DFT results

According to the Bethe-Salpeter equation for an X-ray absorption spectrum (on r²SCAN's bands), Ni2In-type SrF2 (P63/mmc) (remark: at one of F's 2 sites) has a σ_abs at the first F K-edge XAS peak (BSE) of 1.95 Mb.